{"formula": "SnAlAgTe4", "sg": "I-4", "xc": "r2SCAN+rVV10", "vibrational entropy at 50 K [J/(mol K)]": 64.4, "vibrational entropy at 100 K [J/(mol K)]": 140.0, "vibrational entropy at 200 K [J/(mol K)]": 241.5, "vibrational entropy at 298 K [J/(mol K)]": 306.6, "vibrational entropy at 600 K [J/(mol K)]": 425.6, "vibrational entropy at 1000 K [J/(mol K)]": 514.5}
{"formula": "Sc2Te5O13", "sg": "P-1", "xc": "r2SCAN+rVV10", "vibrational entropy at 50 K [J/(mol K)]": 36, "vibrational entropy at 100 K [J/(mol K)]": 116, "vibrational entropy at 200 K [J/(mol K)]": 286, "vibrational entropy at 298 K [J/(mol K)]": 426, "vibrational entropy at 600 K [J/(mol K)]": 728, "vibrational entropy at 1000 K [J/(mol K)]": 972}
{"formula": "PtLi2F6", "sg": "P4_2/mnm", "xc": "r2SCAN", "vibrational entropy at 50 K [J/(mol K)]": 14.4, "vibrational entropy at 100 K [J/(mol K)]": 48.6, "vibrational entropy at 200 K [J/(mol K)]": 126.0, "vibrational entropy at 298 K [J/(mol K)]": 191.7, "vibrational entropy at 600 K [J/(mol K)]": 330.3, "vibrational entropy at 1000 K [J/(mol K)]": 440.1}
{"formula": "3R beta-CuSCN", "xc": "r2SCAN", "vibrational entropy at 50 K [J/(mol K)]": 12.8, "vibrational entropy at 100 K [J/(mol K)]": 35.6, "vibrational entropy at 200 K [J/(mol K)]": 74.4, "vibrational entropy at 298 K [J/(mol K)]": 103.6, "vibrational entropy at 600 K [J/(mol K)]": 162.0, "vibrational entropy at 1000 K [J/(mol K)]": 208.4}
{"formula": "SiPN3", "sg": "Cc", "xc": "r2SCAN", "vibrational entropy at 50 K [J/(mol K)]": 1.0, "vibrational entropy at 100 K [J/(mol K)]": 6.0, "vibrational entropy at 200 K [J/(mol K)]": 25.5, "vibrational entropy at 298 K [J/(mol K)]": 47.5, "vibrational entropy at 600 K [J/(mol K)]": 106.5, "vibrational entropy at 1000 K [J/(mol K)]": 162.0}
{"formula": "CrSrP2O7", "sg": "P2_1/c", "xc": "r2SCAN+U", "vibrational entropy at 50 K [J/(mol K)]": 13, "vibrational entropy at 100 K [J/(mol K)]": 51, "vibrational entropy at 200 K [J/(mol K)]": 128, "vibrational entropy at 298 K [J/(mol K)]": 192, "vibrational entropy at 600 K [J/(mol K)]": 341, "vibrational entropy at 1000 K [J/(mol K)]": 469}
{"formula": "WTeO6", "sg": "R-3", "xc": "r2SCAN", "vibrational entropy at 50 K [J/(mol K)]": 6.4, "vibrational entropy at 100 K [J/(mol K)]": 28.0, "vibrational entropy at 200 K [J/(mol K)]": 84.0, "vibrational entropy at 298 K [J/(mol K)]": 134.4, "vibrational entropy at 600 K [J/(mol K)]": 249.6, "vibrational entropy at 1000 K [J/(mol K)]": 345.6}
{"formula": "Fe2Ba4S4I5", "sg": "I4/m", "xc": "r2SCAN+rVV10", "vibrational entropy at 50 K [J/(mol K)]": 128, "vibrational entropy at 100 K [J/(mol K)]": 290, "vibrational entropy at 200 K [J/(mol K)]": 504, "vibrational entropy at 298 K [J/(mol K)]": 642, "vibrational entropy at 600 K [J/(mol K)]": 897, "vibrational entropy at 1000 K [J/(mol K)]": 1086}
{"formula": "ZnCu2GeSe2S2", "sg": "Pmn2_1", "xc": "r2SCAN", "vibrational entropy at 50 K [J/(mol K)]": 31.2, "vibrational entropy at 100 K [J/(mol K)]": 92.8, "vibrational entropy at 200 K [J/(mol K)]": 194.4, "vibrational entropy at 298 K [J/(mol K)]": 265.6, "vibrational entropy at 600 K [J/(mol K)]": 399.2, "vibrational entropy at 1000 K [J/(mol K)]": 500.0}
{"formula": "CrP", "sg": "Pnma", "experimental value": "standard entropy = 46 J/(mol K) (298 K)", "xc": "r2SCAN", "vibrational entropy at 50 K [J/(mol K)]": 1.2, "vibrational entropy at 100 K [J/(mol K)]": 8.2, "vibrational entropy at 200 K [J/(mol K)]": 27.4, "vibrational entropy at 298 K [J/(mol K)]": 43.4, "vibrational entropy at 600 K [J/(mol K)]": 75.6, "vibrational entropy at 1000 K [J/(mol K)]": 100.4}
{"formula": "AgCrTeO6", "sg": "Cc", "xc": "r2SCAN", "vibrational entropy at 50 K [J/(mol K)]": 11.7, "vibrational entropy at 100 K [J/(mol K)]": 42.3, "vibrational entropy at 200 K [J/(mol K)]": 108.0, "vibrational entropy at 298 K [J/(mol K)]": 167.4, "vibrational entropy at 600 K [J/(mol K)]": 299.7, "vibrational entropy at 1000 K [J/(mol K)]": 408.6}
{"formula": "MgMoO4·H2O", "sg": "P-1", "xc": "r2SCAN", "vibrational entropy at 50 K [J/(mol K)]": 10.8, "vibrational entropy at 100 K [J/(mol K)]": 38.7, "vibrational entropy at 200 K [J/(mol K)]": 101.7, "vibrational entropy at 298 K [J/(mol K)]": 154.8, "vibrational entropy at 600 K [J/(mol K)]": 270.9, "vibrational entropy at 1000 K [J/(mol K)]": 369.9}
{"formula": "DyNaSe2", "sg": "R-3m", "xc": "r2SCAN+rVV10", "vibrational entropy at 50 K [J/(mol K)]": 18.0, "vibrational entropy at 100 K [J/(mol K)]": 57.2, "vibrational entropy at 200 K [J/(mol K)]": 115.6, "vibrational entropy at 298 K [J/(mol K)]": 153.2, "vibrational entropy at 600 K [J/(mol K)]": 221.6, "vibrational entropy at 1000 K [J/(mol K)]": 272.4}
{"formula": "Gd2S3-type Sc2O3", "experimental value": "Sc2O3 (Ia-3): standard entropy = 77 J/(mol K) (298 K)", "xc": "r2SCAN", "vibrational entropy at 50 K [J/(mol K)]": 2.5, "vibrational entropy at 100 K [J/(mol K)]": 14.5, "vibrational entropy at 200 K [J/(mol K)]": 50.0, "vibrational entropy at 298 K [J/(mol K)]": 83.5, "vibrational entropy at 600 K [J/(mol K)]": 158.5, "vibrational entropy at 1000 K [J/(mol K)]": 219.5}
{"formula": "Cs2B12H12", "sg": "Fm-3", "xc": "r2SCAN", "vibrational entropy at 50 K [J/(mol K)]": 52, "vibrational entropy at 100 K [J/(mol K)]": 109, "vibrational entropy at 200 K [J/(mol K)]": 187, "vibrational entropy at 298 K [J/(mol K)]": 265, "vibrational entropy at 600 K [J/(mol K)]": 507, "vibrational entropy at 1000 K [J/(mol K)]": 757}
{"formula": "HfNa2Si2O7", "sg": "P-1", "xc": "r2SCAN", "vibrational entropy at 50 K [J/(mol K)]": 14, "vibrational entropy at 100 K [J/(mol K)]": 58, "vibrational entropy at 200 K [J/(mol K)]": 149, "vibrational entropy at 298 K [J/(mol K)]": 224, "vibrational entropy at 600 K [J/(mol K)]": 394, "vibrational entropy at 1000 K [J/(mol K)]": 535}
{"formula": "W2Te3Se", "sg": "Pm", "xc": "r2SCAN+rVV10", "vibrational entropy at 50 K [J/(mol K)]": 25.8, "vibrational entropy at 100 K [J/(mol K)]": 79.2, "vibrational entropy at 200 K [J/(mol K)]": 163.2, "vibrational entropy at 298 K [J/(mol K)]": 219.0, "vibrational entropy at 600 K [J/(mol K)]": 321.0, "vibrational entropy at 1000 K [J/(mol K)]": 396.6}
{"formula": "ReNCl4", "sg": "I4", "xc": "r2SCAN+rVV10", "vibrational entropy at 50 K [J/(mol K)]": 28.2, "vibrational entropy at 100 K [J/(mol K)]": 69.6, "vibrational entropy at 200 K [J/(mol K)]": 136.8, "vibrational entropy at 298 K [J/(mol K)]": 185.4, "vibrational entropy at 600 K [J/(mol K)]": 280.8, "vibrational entropy at 1000 K [J/(mol K)]": 355.2}
{"formula": "CuNd3GeS7", "sg": "P6_3", "xc": "r2SCAN", "vibrational entropy at 50 K [J/(mol K)]": 37, "vibrational entropy at 100 K [J/(mol K)]": 119, "vibrational entropy at 200 K [J/(mol K)]": 264, "vibrational entropy at 298 K [J/(mol K)]": 368, "vibrational entropy at 600 K [J/(mol K)]": 568, "vibrational entropy at 1000 K [J/(mol K)]": 718}
{"formula": "CuAgF6", "sg": "P312", "xc": "r2SCAN", "vibrational entropy at 50 K [J/(mol K)]": 11.2, "vibrational entropy at 100 K [J/(mol K)]": 45.6, "vibrational entropy at 200 K [J/(mol K)]": 120.8, "vibrational entropy at 298 K [J/(mol K)]": 182.4, "vibrational entropy at 600 K [J/(mol K)]": 308.8, "vibrational entropy at 1000 K [J/(mol K)]": 408.0}
{"formula": "BiMnB2O6", "sg": "P-1", "xc": "r2SCAN+U", "vibrational entropy at 50 K [J/(mol K)]": 15, "vibrational entropy at 100 K [J/(mol K)]": 48, "vibrational entropy at 200 K [J/(mol K)]": 117, "vibrational entropy at 298 K [J/(mol K)]": 175, "vibrational entropy at 600 K [J/(mol K)]": 308, "vibrational entropy at 1000 K [J/(mol K)]": 423}
{"formula": "FeCs4O3", "sg": "P-1", "xc": "r2SCAN+U+rVV10", "vibrational entropy at 50 K [J/(mol K)]": 66.4, "vibrational entropy at 100 K [J/(mol K)]": 147.2, "vibrational entropy at 200 K [J/(mol K)]": 255.2, "vibrational entropy at 298 K [J/(mol K)]": 326.4, "vibrational entropy at 600 K [J/(mol K)]": 459.2, "vibrational entropy at 1000 K [J/(mol K)]": 560.0}
{"formula": "SrBi2O6", "sg": "P63/mcm", "xc": "r2SCAN", "vibrational entropy at 50 K [J/(mol K)]": 23.4, "vibrational entropy at 100 K [J/(mol K)]": 66.6, "vibrational entropy at 200 K [J/(mol K)]": 146.7, "vibrational entropy at 298 K [J/(mol K)]": 212.4, "vibrational entropy at 600 K [J/(mol K)]": 351.0, "vibrational entropy at 1000 K [J/(mol K)]": 460.8}
{"formula": "ReNaKH9", "sg": "Pnma", "xc": "r2SCAN", "vibrational entropy at 50 K [J/(mol K)]": 22, "vibrational entropy at 100 K [J/(mol K)]": 60, "vibrational entropy at 200 K [J/(mol K)]": 119, "vibrational entropy at 298 K [J/(mol K)]": 166, "vibrational entropy at 600 K [J/(mol K)]": 281, "vibrational entropy at 1000 K [J/(mol K)]": 396}
{"formula": "YMn3Al4O12", "sg": "Im-3", "xc": "r2SCAN+U", "vibrational entropy at 50 K [J/(mol K)]": 8, "vibrational entropy at 100 K [J/(mol K)]": 48, "vibrational entropy at 200 K [J/(mol K)]": 164, "vibrational entropy at 298 K [J/(mol K)]": 284, "vibrational entropy at 600 K [J/(mol K)]": 568, "vibrational entropy at 1000 K [J/(mol K)]": 808}
{"formula": "CsBiO2", "sg": "C2/c", "xc": "r2SCAN", "vibrational entropy at 50 K [J/(mol K)]": 30.8, "vibrational entropy at 100 K [J/(mol K)]": 64.4, "vibrational entropy at 200 K [J/(mol K)]": 111.6, "vibrational entropy at 298 K [J/(mol K)]": 144.8, "vibrational entropy at 600 K [J/(mol K)]": 210.0, "vibrational entropy at 1000 K [J/(mol K)]": 259.6}
{"formula": "MgP6N12H4", "sg": "Cmce", "xc": "r2SCAN", "vibrational entropy at 50 K [J/(mol K)]": 5, "vibrational entropy at 100 K [J/(mol K)]": 32, "vibrational entropy at 200 K [J/(mol K)]": 120, "vibrational entropy at 298 K [J/(mol K)]": 212, "vibrational entropy at 600 K [J/(mol K)]": 465, "vibrational entropy at 1000 K [J/(mol K)]": 706}
{"formula": "Cu3GeO2(PO4)2", "sg": "P21/m", "xc": "r2SCAN", "vibrational entropy at 50 K [J/(mol K)]": 21, "vibrational entropy at 100 K [J/(mol K)]": 75, "vibrational entropy at 200 K [J/(mol K)]": 190, "vibrational entropy at 298 K [J/(mol K)]": 286, "vibrational entropy at 600 K [J/(mol K)]": 507, "vibrational entropy at 1000 K [J/(mol K)]": 694}
{"formula": "Sr3UZr2N6", "sg": "C2/m", "xc": "r2SCAN", "vibrational entropy at 50 K [J/(mol K)]": 17, "vibrational entropy at 100 K [J/(mol K)]": 71, "vibrational entropy at 200 K [J/(mol K)]": 185, "vibrational entropy at 298 K [J/(mol K)]": 278, "vibrational entropy at 600 K [J/(mol K)]": 469, "vibrational entropy at 1000 K [J/(mol K)]": 618}
{"formula": "Ag2SrGe2", "sg": "I4/mmm", "xc": "r2SCAN", "vibrational entropy at 50 K [J/(mol K)]": 32.5, "vibrational entropy at 100 K [J/(mol K)]": 87.5, "vibrational entropy at 200 K [J/(mol K)]": 163.0, "vibrational entropy at 298 K [J/(mol K)]": 210.5, "vibrational entropy at 600 K [J/(mol K)]": 296.5, "vibrational entropy at 1000 K [J/(mol K)]": 360.0}
{"formula": "VCsI3", "sg": "P6_3/mmc", "xc": "r2SCAN+U+rVV10", "vibrational entropy at 50 K [J/(mol K)]": 63.5, "vibrational entropy at 100 K [J/(mol K)]": 128.0, "vibrational entropy at 200 K [J/(mol K)]": 206.5, "vibrational entropy at 298 K [J/(mol K)]": 254.5, "vibrational entropy at 600 K [J/(mol K)]": 341.0, "vibrational entropy at 1000 K [J/(mol K)]": 404.5}
{"formula": "In3AsS3", "sg": "Cm", "xc": "r2SCAN+rVV10", "vibrational entropy at 50 K [J/(mol K)]": 44.8, "vibrational entropy at 100 K [J/(mol K)]": 101.5, "vibrational entropy at 200 K [J/(mol K)]": 190.4, "vibrational entropy at 298 K [J/(mol K)]": 252.7, "vibrational entropy at 600 K [J/(mol K)]": 369.6, "vibrational entropy at 1000 K [J/(mol K)]": 457.8}